trigonal Cu₂KCs₃F₉ (P-3m1, No. 164) by r²SCAN -> effective mass of holes in the a–b plane 39 m_e